Simulation summary

Task: estimate the hybrid DFT (HSE06) result for BaSrAuN (Cmcm).
Answer: calculated E_g^dir 0.08 eV, calculated E_g^SOC 0.15 eV and calculated SOC-corrected minimum direct gap 0.17 eV

Task: estimate the hybrid DFT (HSE06) result for Mg5Mo6O15 (I-4m2, No. 119).
Answer: calculated E_g^dir 0.62 eV

Q: What does DFT (r2SCAN) give for ZrSn2N4 (R3m, No. 160) (remark: doubtful: two programs disagree under PBEsol)?
A: The E_form is -0.47 eV/atom.

Task: estimate the r2SCAN with HSE06 band edges result for the V_{Se} defect in Li8N2Se (I41md, No. 109) (remark: further charges may be stable).
Answer: number of singly occupied orbitals in the +2 charge state 0.00, number of singly occupied orbitals in the +1 charge state 1 and number of singly occupied orbitals in the 0 charge state 0.00

Task: estimate the DFT (r2SCAN) result for Sc2Mg3 (R-3m).
Answer: scandium 3d occupation number per atom 2.0 and band center ε_3d − E_F of occupied Sc states -0.90 eV

Q: What does DFT (r2SCAN) give for Zr2CoBi (P21/m, No. 11) (remark: metallic, and in good metals electrons carry most of the heat)?
A: The Pugh's ratio B/G is 1.89, the speed of sound (longitudinal) is 4.46 km s⁻¹, the shear-wave speed c_s is 2.49 km s⁻¹, the average sound velocity is 2.77 km s⁻¹, the Θ_D is 299 K and the κ_ph,min is 0.69 W/(m·K).

Q: What does hybrid DFT (HSE06) give for a random alloy of Mg0.5Ca0.5CN2 (R-3m, No. 166)?
A: The calculated E_g^SOC is 5.01 eV, the calculated minimum direct band gap over the sampled k-points is 5.74 eV and the calculated band gap bowing parameter is 0.69 eV.

Task: estimate the DFT (r2SCAN) result for IrPtCu2 (R-3m, No. 166).
Answer: density of electronic states at ε_F 0.89 per eV per atom

Task: estimate the DFT (r2SCAN) result for MnNi2Zn2 (C2/m).
Answer: elastic stiffness constant C46 -9.5 GPa

Task: estimate the DFT (r2SCAN) result for La2NiCuSi4 (Amm2, No. 38).
Answer: B_0 107 GPa

Q: What does DFT (r2SCAN) give for CaY2Sn2 (P4/mbm, No. 127) (remark: metallic, and in good metals electrons carry most of the heat)?
A: The Pugh's ratio B/G is 1.47, the speed of sound (longitudinal) is 4.61 km s⁻¹, the shear-wave speed c_s is 2.76 km s⁻¹, the average sound velocity is 3.05 km s⁻¹, the Θ_D is 296 K and the κ_ph,min is 0.60 W/(m·K).

Q: What does DFT (r2SCAN) give for Pd4Sb (I4/m, No. 87)?
A: The unscreened Drude plasma energy is 5.86 eV, the lowest of the three principal unscreened plasma energies is 5.72 eV, the −ε′/ε″ (633 nm) is 0.41, the solar absorptance of an opaque sample is 35 %, the visible transmittance T_vis at a film thickness of 10 nm is 30 % and the hyperbolic window width is 0.00 eV.